When Ti replacing La in glassy LaAlO3 (site-to-site average) is calculated with HSE06 (remark: this method failed its lab check; a learned potential made the glass), the effective correlation energy U (charge 0) is 1.14 eV.